Simulation summary

compound, symmetry, functional, remark, magnetic moment per formula unit [μB]
AcFeO₆Br, "P312, No. 149", DFT-r2SCAN, "doubtful: the run may have ended in a false, metastable or unconverged electronic or spin state; another spin order may be lower", 3.18